Sr2Mg3CdIn2Sn2 in C2; vdW-DF-cx (remark: doubtful: it includes the strain energy of another functional's geometry); energy of mixing ΔE_mix (reference states: SrMg2InSn and SrCd2InSn, both in space group I4mm): -5.932 meV/atom